{"formula": "Ti₅Pt₃", "sg": "P4̄m2, No. 115", "xc": "PET-OMat-S (machine-learned potential)", "lowest zone-centre optic mode frequency (negative when imaginary) [cm^-1]": 88.38}
{"formula": "Na₂TlInBr₄", "sg": "P2/m, No. 10", "xc": "DFT (r2SCAN)", "lowest zone-centre optic mode frequency (negative when imaginary) [cm^-1]": 27.72, "ε∞ (isotropic average)": 3.760, "n∞ (orientational average)": 1.939}
{"formula": "layered lithium manganese dioxide", "xc": "MACE-MPA-0 (machine-learned potential)", "remark": "not the ground state", "lowest zone-centre optic mode frequency (negative when imaginary) [cm^-1]": 35.61}
{"formula": "HfSi2C3", "sg": "Pmm2", "xc": "PET-MAD-S 1.6 (machine-learned potential)", "lowest zone-centre optic mode frequency (negative when imaginary) [cm^-1]": 84.98, "Tr(κL)/3 at 300 K [W/m-K]": 60.03, "mean phonon thermal conductivity κph at 300 K, excluding phonon-isotope scattering [W/m-K]": 64.69}
{"formula": "Rb₂CsRhF₆", "sg": "Fm3̄m, No. 225", "xc": "hybrid DFT (HSE06)", "lowest zone-centre optic mode frequency (negative when imaginary) [cm^-1]": -88.08}
{"formula": "Fe₅Ir", "sg": "Amm2, No. 38", "xc": "SevenNet-0 (machine-learned potential)", "remark": "doubtful: it relaxed to a cell whose proportions differ from the given one's by over 8%", "lowest zone-centre optic mode frequency (negative when imaginary) [cm^-1]": 78.09}
{"formula": "C6H8Cl2N2Ni", "sg": "P2/c", "case": "at 4.5 GPa", "xc": "r2SCAN+rVV10", "lowest zone-centre optic mode frequency (negative when imaginary) [cm^-1]": -37.08}
{"formula": "Ba2AuAs", "sg": "Fm-3m", "xc": "DFT (r2SCAN)", "lowest zone-centre optic mode frequency (negative when imaginary) [cm^-1]": 56.88}
{"formula": "BaLa₂Ir", "sg": "R3m, No. 160", "xc": "MACE-MPA-0 (machine-learned potential)", "lowest zone-centre optic mode frequency (negative when imaginary) [cm^-1]": 27.78}
{"formula": "enargite-type copper(I) tetrathiophosphate", "case": "-1.6% biaxial strain in the (001) plane", "xc": "DFT (r2SCAN)", "lowest zone-centre optic mode frequency (negative when imaginary) [cm^-1]": 67.62, "ε∞ (isotropic average)": 8.693, "n∞ (orientational average)": 2.948}
{"formula": "HfNbCu", "sg": "P4/nmm, No. 129", "xc": "HSE12", "lowest zone-centre optic mode frequency (negative when imaginary) [cm^-1]": 58.43}
{"formula": "tantalum(IV) carbide (TaC)", "sg": "Cmcm, No. 63", "xc": "DFT (PBEsol)", "lowest zone-centre optic mode frequency (negative when imaginary) [cm^-1]": 143.0}
{"formula": "Rb2AsF5", "sg": "I4mm", "case": "on the lattice of Cs2AsF5", "xc": "PET-MAD-S 1.6 (machine-learned potential)", "lowest zone-centre optic mode frequency (negative when imaginary) [cm^-1]": -27.48}
{"formula": "ordered CdS₀.₂Se₀.₂Te₀.₆", "sg": "R3m, No. 160", "case": "-0.8% uniaxial strain along [0001]", "xc": "PET-OMAD-S (machine-learned potential)", "lowest zone-centre optic mode frequency (negative when imaginary) [cm^-1]": 19.97}
{"formula": "Ca₂SF₂", "sg": "P3̄m1, No. 164", "case": "+1.5% shear strain between [0001] and [1-100]", "xc": "r2SCAN+D4", "lowest zone-centre optic mode frequency (negative when imaginary) [cm^-1]": 157.3, "ε∞ (isotropic average)": 3.181, "n∞ (orientational average)": 1.784}
{"formula": "CsCl₃", "sg": "R3̄m, No. 166", "xc": "HISS", "lowest zone-centre optic mode frequency (negative when imaginary) [cm^-1]": -51.90}
{"formula": "ScSBr", "sg": "C2/m, No. 12", "xc": "rVV10", "lowest zone-centre optic mode frequency (negative when imaginary) [cm^-1]": 38.39}
{"formula": "Co4N", "sg": "Pm-3m", "case": "+2% uniaxial strain along [111], other dimensions held", "xc": "PET-OMat-S (machine-learned potential)", "lowest zone-centre optic mode frequency (negative when imaginary) [cm^-1]": 100.0}
{"formula": "Cd₂BiSbO₆", "sg": "R3̄, No. 148", "case": "on the lattice of Zn2BiSbO6", "xc": "DFT (r2SCAN)", "lowest zone-centre optic mode frequency (negative when imaginary) [cm^-1]": 77.80, "ε∞ (isotropic average)": 4.738, "n∞ (orientational average)": 2.177, "double refraction (ne − no)": 0.092}
{"formula": "Ga3Al3As4Sb2", "sg": "P3m1", "xc": "PET-OMAD-S (machine-learned potential)", "lowest zone-centre optic mode frequency (negative when imaginary) [cm^-1]": 34.81}
{"formula": "C₂F₆S", "sg": "P2₁/m, No. 11", "xc": "rVV10", "lowest zone-centre optic mode frequency (negative when imaginary) [cm^-1]": -32.41}
{"formula": "Ga₄N₃As", "sg": "P3m1, No. 156", "xc": "DFT (PBEsol)", "lowest zone-centre optic mode frequency (negative when imaginary) [cm^-1]": 49.08}
{"formula": "NiAu2Zn", "sg": "Pmmm", "xc": "MACE-MPA-0 (machine-learned potential)", "lowest zone-centre optic mode frequency (negative when imaginary) [cm^-1]": 68.21}
{"formula": "SnGe₅", "sg": "Imm2, No. 44", "xc": "GFN1-xTB (tight binding)", "lowest zone-centre optic mode frequency (negative when imaginary) [cm^-1]": 50.93}